DFT results

When BiRh3O6 [Cmmm] (at 300 K) is calculated with r2SCAN, the phonon frequency at 50% of cumulative κ_lat (grain size 100 nm) is 130 cm⁻¹ and the phonon frequency at 90% of cumulative κ_lat (grain size 100 nm) is 269 cm⁻¹.
We ran r2SCAN + spin-orbit coupling on InSbSe4 [P2/m] (remark: The undoped crystal's own electrons and holes change the coefficient by 10 μV/K or more up to 10²⁰ per cm³ at 300 K, up to 10²¹ at 600 K and up to 10²¹ at 900 K, and the second set's often at heavier doping and lower temperature too. Those values, of which some even have their sign reversed, hang on the overlap, and on giving electrons and holes the same relaxation time. r2SCAN can close a real gap. HSE06 gives these bands a gap of 0.11 eV) and found that its Seebeck coefficient S of the undoped material in its most conductive direction at 300 K is 52 μV/K, its Seebeck coefficient S of the undoped material in its most conductive direction at 600 K is 62 μV/K, its Seebeck coefficient S of the undoped material in its most conductive direction at 900 K is 42 μV/K, its undoped Seebeck coefficient along the second-best conducting direction at 300 K is -41 μV/K, its undoped Seebeck coefficient along the second-best conducting direction at 600 K is -59 μV/K and its undoped Seebeck coefficient along the second-best conducting direction at 900 K is -67 μV/K.
We ran r2SCAN on Ag5Au5Al2 [C2/m] and found that its average imaginary part of the interband relative permittivity (800–2500 nm) is 44.
We ran r2SCAN on Ti2MoHg [P4/mmm] and found that its heat of formation is -0.19 eV atom⁻¹.
When ScZn4Ga [P6/mmm] is calculated with r2SCAN, the bulk resistivity times mean free path along the axis where the product is largest is 12.5 ×10⁻¹⁶ Ω m².
We ran HSE06+D3 on HfAs2O6F2 [P-3m1] and found that its atomic volume is 15.3 A^3/atom.
We ran r2SCAN on Ba2Ir2As2N [P-1] and found that its unscreened Drude plasma energy is 3.06 eV, its lowest bare plasma energy over all polarisations is 1.62 eV, its ħω of the lowest plasmon is 12.59 eV, its solar absorptance at zero transmittance is 55 %, its VLT (10 nm film) is 45 % and its energy width ΔE of the hyperbolic window is 0.00 eV.
When Ni2PtSi [P4/mmm] is calculated with r2SCAN, the bulk resistivity times mean free path along the axis where the product is largest is 23.4 ×10⁻¹⁶ Ω m².
When AgCuGa2O4 [P-6m2] is calculated with r2SCAN, the optical dielectric constant calculated with r2SCAN is 5.55.
We ran r2SCAN on Ag2Cr3TaS8 [R-3m] and found that its ∂Eg/∂p is -15.4 meV/GPa, its calculated derivative of the band gap with respect to ln V is 1.33 eV, its calculated direct band gap deformation potential ∂Eg,dir/∂ln V is 1.33 eV, its volume scaling exponent of the magnetic moment is 0.44 and its bulk modulus is 86.1 GPa.
We ran r2SCAN on RbLu2CuSeS3 [Cmcm] and found that its a-axis electron effective mass is 0.29 m0, its electron effective mass along [010] is 1.2 m0 and its c-axis electron effective mass is 3.1 m0.
We ran r2SCAN+rVV10 on cubic NaF(100)/tetragonal TlAlF4(001) and found that its work of separation is 0.154 J/m2, its minimum distance across the interface d_min is 3.20 Å and its interface dipole is -0.225 eV.
We ran HSE06 on RbKLi2Te2 [P4mm] and found that its calculated smallest valence-to-conduction band separation at the same k-point is 3.24 eV, its calculated Eg^SOC is 2.95 eV and its calculated minimum direct band gap with spin-orbit coupling is 2.97 eV.
When VMn2NiP2(010) surface [Pmc21] (Mn termination above P) is calculated with r2SCAN, the work function φ is 4.33 eV.
We ran r2SCAN shifted to the HSE06 gap on AgPS2 [R-3] and found that its energy at which direct absorption first reaches 1 per micrometre is 2.86 eV, its calculated offset of the absorption onset above the band gap is 0.15 eV, its energy at which direct absorption first reaches 10 per micrometre is 3.26 eV, its coefficient of direct absorption for 589 nm light is 0.00 per μm and its ideal solar cell efficiency η (thickness L = 0.5 μm, direct absorption) is 6.0 %.
When Na2InPaTe4 [P2/m] is calculated with r2SCAN+rVV10, the abs(m_spin) on Pa (SOC) is 0.75 μB.
We ran r2SCAN on HfMoSi [Pnma] and found that its heat of formation is -0.74 eV atom⁻¹.
We ran r2SCAN on Ba2Au4Sn3Ge [P-4m2] and found that its lightness in the CIE L*a*b* color space is 78, its a* coordinate in CIELAB color space is 2, its color parameter b* is 6 and its C*ab is 6.
When NaAg2UCl8 [P-1] is calculated with r2SCAN+U, the density-of-states mass of conduction electrons is 5.4 m0, the Nc at 300 K is 3.2e+20 cm^-3, the separation between the lowest conduction band and the next one of the same spin is 0.00 eV, the spin splitting between the conduction band edges is 0.53 eV, the hole effective mass is 36 m0 and the density of states effective mass of holes is 14 m0.
We ran r2SCAN+rVV10 on MgAl2Te4 [I-42m] (temp. 600 K) and found that its median phonon group velocity (heat-carrying modes, minimum-κ direction) is 1.4 km s⁻¹ and its median lifetime of heat-carrying phonons along the direction of lowest thermal conductivity is 22 ps.
We ran r2SCAN on TaWMo [P3m1] and found that its bare plasma frequency ωpl is 7.04 eV, its Fermi-surface rms average of vF is 8.69 ×10⁵ m/s, its λ × ρ0 is 8.98 ×10⁻¹⁶ Ω m², its lowest plasma frequency ωp is 6.85 eV, its max. plasma freq. is 7.39 eV and its best-axis ρλ is 8.29 ×10⁻¹⁶ Ω m².
When Cs5KTi2O7(101) surface [P21] is calculated with r2SCAN, the VBM depth below vacuum is 3.06 eV.
We ran HISS on Sn2GeSi [I-42d] and found that its atomic volume is 27.4 A^3/atom.
When the hexagonal Li3As(0001)/hexagonal CdSe(0001)A interface is calculated with r2SCAN+rVV10 with HSE06 band edges, the VBM of Li3As relative to CdSe is 1.16 eV and the CBM of Li3As relative to CdSe is 0.78 eV.
When Li3YP2 [P-3m1] is calculated with r2SCAN+rVV10, the heat of formation is -1.16 eV atom⁻¹.
We ran r2SCAN+rVV10 shifted to the HSE06 gap on SnGeSe3 [P21/c] and found that its calculated offset of the absorption onset above the band gap is 0.35 eV, its energy at which direct absorption first reaches 10 per micrometre is 2.28 eV, its coefficient of direct absorption for 589 nm light is 3.4 per μm and its ideal solar cell efficiency η (thickness L = 0.5 μm, direct absorption) is 20.2 %.
When Pb substituting for Ga (site 1 of 2) in HgGa2Po4 [I-4] (1 in 10) is calculated with r2SCAN, the lattice parameter along the a axis is 6.417 Å, the unit-cell parameter c is 12.35 Å, the mean dopant-site bond length (CN = 4) is 3.075 Å and the per-atom volume change ΔV/V0 is 2.123 %.
We ran HSE06 on HfTa2C3 [Immm] and found that its calculated band gap is 0.00 eV.
When Fr2KScBr2Cl4 [I4/mmm] is calculated with PBEsol (remark: doubtful), the mh* (harmonic average over directions) is 1.825 m0.
We ran r2SCAN on TaNb5As6 [Amm2] and found that its mass density is 8.628 g/cc, its average nearest-neighbor distance ⟨dNN⟩ is 2.625 Å, its lattice parameter along the a axis is 6.914 Å, its unit cell dimension b is 3.423 Å, its unit-cell parameter c is 17.81 Å and its mean As-site bond distance (CN = 6) is 2.626 Å.
We ran r2SCAN on TaCo3Ga2(0001) surface [P-3m1] and found that its work function φ is 4.10 eV.
We ran r2SCAN+rVV10 on 2H-MoTe2 [P63/mmc] and found that its sum of the 0 K compliance matrix elements S11 and S12 is 6.48 1/TPa, its s13(0 K) is -1.70 1/TPa and its s33(0 K) is 24.4 1/TPa.